Crystal, Space group, Functional, λ
YbCu4Cd, #216, linear response in PBEsol, 0.19
Pt5TlSb, P4/mmm, linear response in PBEsol, 0.15
Ca3Au5, P-62m, linear response in PBEsol, 0.23
La3Yb, #221, linear response in PBEsol, 0.94